Q: What does r2SCAN+rVV10 give for C6H7ClN2O2 (space group P-1)?
A: The m_h* at 13° from [101] is 2.0 m_e, the m_h* at 5° from [110] is 5.2 m_e and the m_h* at 5° from [1−1−1] is 29 m_e.

Task: estimate the r2SCAN meta-GGA result for ErHoO2Se (space group P2_1/m).
Answer: m_h* along b 0.32 m_e, hole effective mass at 15 degrees from the direction perpendicular to the ab plane 3.4 m_e and valence-band hole effective mass at an angle of 15° to a 6.7 m_e

Task: estimate the r2SCAN+rVV10 result for Pb2K3Cl8 (space group P-1).
Answer: m_h* at 5° from [1−11] 7.2 m_e and m_h* at 4° from [1−1−1] 7.3 m_e

Q: What does r2SCAN meta-GGA give for Sr2N2Br (space group C2/c)?
A: The m_h* along b is 2.3 m_e, the hole effective mass at 29 degrees from the direction perpendicular to the ab plane is 6.3 m_e and the m_h* at 6° from [10−1] is 14 m_e.

Task: estimate the r2SCAN+rVV10 result for C38H36 (space group P-1).
Answer: valence-band hole effective mass at an angle of 19° to a 2.6 m_e, hole effective mass at 20° from the normal to the ac plane 6.0 m_e and hole effective mass perpendicular to the ab plane 8.9 m_e

Task: estimate the r2SCAN meta-GGA result for TlPuTeO6 (space group C2/m).
Answer: hole effective mass at 22 degrees from the direction perpendicular to the ab plane 1.6 m_e and m_h* along b 5.5 m_e

Task: estimate the r2SCAN meta-GGA result for NdSm3Cu2O8 (space group P4mm).
Answer: basal-plane hole effective mass 0.34 m_e

Task: estimate the r2SCAN+rVV10 result for Y2AtBr2 (space group C2/m).
Answer: m_h* along b 5.5 m_e, hole effective mass at 19 degrees from the direction perpendicular to the bc plane 15 m_e and valence-band hole effective mass at an angle of 19° to c 20 m_e

Q: What does r2SCAN+rVV10 give for Bi2LuNaCs2 (space group Ibam)?
A: The m*_h,∥c is 0.60 m_e, the effective hole mass parallel to a is 1.0 m_e and the m_h* along b is 38 m_e.

Task: estimate the r2SCAN meta-GGA result for FeLiRbSe2 (space group I-4m2).
Answer: basal-plane hole effective mass 6.4 m_e and m*_h,∥c 39 m_e

Task: estimate the r2SCAN+rVV10 result for CoY6I10 (space group P-1).
Answer: m*_h,∥c 0.80 m_e, hole effective mass at 16 degrees from the direction perpendicular to the bc plane 7.4 m_e and m_h* at 18° from [1−10] 13 m_e

Q: What does r2SCAN meta-GGA give for BaCrTeO6 (space group C2)?
A: The m_h* along b is 5.3 m_e, the m_h* at 3° from [10−1] is 7.9 m_e and the m_h* at 9° from [101] is 14 m_e.

Task: estimate the r2SCAN meta-GGA result for KSbF4 (space group Pmmn).
Answer: effective hole mass parallel to a 3.2 m_e, m*_h,∥c 4.5 m_e and m_h* along b 42 m_e

Q: What does r2SCAN+rVV10 give for RbPo (space group Pbam)?
A: The m*_h,∥c is 0.30 m_e, the m_h* along b is 0.79 m_e and the effective hole mass parallel to a is 1.1 m_e.

Task: estimate the r2SCAN+rVV10 result for HgPtRb2H6 (space group P-3m1).
Answer: basal-plane hole effective mass 2.9 m_e and m*_h,∥c 0.37 m_e

Task: estimate the r2SCAN+U result for Mn3Li2TeO8 (space group C2/c).
Answer: m_h* along b 2.7 m_e and valence-band hole effective mass at an angle of 2° to a 14 m_e

Q: What does r2SCAN meta-GGA give for bromopyromorphite (Pb5P3O12Br)?
A: The basal-plane hole effective mass is 2.4 m_e and the m*_h,∥c is 1.2 m_e.

Task: estimate the r2SCAN meta-GGA result for SnZnCa2F8 (space group P2/m).
Answer: valence-band hole effective mass at an angle of 9° to a 1.5 m_e and hole effective mass at 9 degrees from the direction perpendicular to the ab plane 2.6 m_e

Task: estimate the r2SCAN meta-GGA result for NdP3O9·3H2O (space group P-6).
Answer: basal-plane hole effective mass 14 m_e and m*_h,∥c 14 m_e

Q: What does r2SCAN+rVV10 give for Re6Cs4Se13 (space group C2/c)?
A: The m_h* at 6° from [101] is 1.0 m_e, the valence-band hole effective mass at an angle of 23° to a is 2.3 m_e and the m_h* along b is 6.4 m_e.

Task: estimate the r2SCAN+rVV10 result for C13H17ClN2O (space group P-1).
Answer: m_h* at 4° from [10−1] 3.6 m_e and hole effective mass at 21° from the normal to the ac plane 24 m_e

Task: estimate the r2SCAN+rVV10 result for lithium chlorite (LiClO2) (space group P4_2/ncm).
Answer: basal-plane hole effective mass 3.2 m_e

Task: estimate the r2SCAN+rVV10 result for C24H30F8N2O6 (space group P-1).
Answer: [101] hole mass 30 m_e

Task: estimate the r2SCAN+U result for K2GeVF6 (space group P-1).
Answer: [1−11] hole mass 14 m_e and m_h* at 2° from [11−1] 14 m_e